First-principles data

[r2SCAN+rVV10] MnPt3O8 (space group R-3m), (0001) surface, ending in 4 O over MnPt3: local magnetic moment of the topmost Mn atoms = 2.64 μ_B
[r2SCAN+rVV10] CaAg2F6(011) surface (space group No. 2), top layer F, then 2 F: local magnetic moment of the topmost Ag atoms = 0.56 μ_B
[DFT-r2SCAN] manganese gallium nitride (Mn3GaN) (space group No. 221), (110) slab, top layer half a plane of Mn, then MnGaN: local magnetic moment of the topmost Mn atoms = 3.39 μ_B
[DFT-r2SCAN] Ag2CuP4O12(001) surface (space group No. 15), top layer O, then O and P: local magnetic moment of the topmost Cu atoms = 0.72 μ_B
[DFT-r2SCAN] double perovskite NaPr2IrO6(010) surface, top layer O, then O (remark: 4f moments left out): local magnetic moment of the topmost Ir atoms = 0.71 μ_B
[DFT-r2SCAN] Fe7Al2(10-10) surface (space group No. 164), top layer half a plane of Fe, then Fe2Al: local magnetic moment of the topmost Fe atoms = 2.88 μ_B
[DFT-r2SCAN] Sr2LaCu2GaO7 (space group Ima2), (100) surface, ending in half a plane of La over 2 O (remark: The ionisation energy lies outside the usual range, so it may be wrong): local magnetic moment of the topmost Cu atoms = 0.51 μ_B
[r2SCAN+U] alpha-ferric fluoride(10-14) surface, top layer F, then FeF: local magnetic moment of the topmost Fe atoms = 3.82 μ_B
[DFT-r2SCAN] Co5Si(102) surface (space group No. 59), top layer Co5Si, then Co5Si: local magnetic moment of the topmost Co atoms = 1.83 μ_B
[r2SCAN+U] sodium iron carbonate phosphate (Na3Fe(CO3)(PO4)) (space group No. 11), (100) slab, top layer O, then O and NaFeO2: local magnetic moment of the topmost Fe atoms = 3.43 μ_B
[r2SCAN+U] Sr2VO(PO4)2(010) surface (space group No. 9), top layer 2 O, then Sr and P: local magnetic moment of the topmost V atoms = 0.75 μ_B
[DFT-r2SCAN] monoclinic wolframite-type cupric tungstate(110) surface, top layer O, then O: local magnetic moment of the topmost Cu atoms = 0.65 μ_B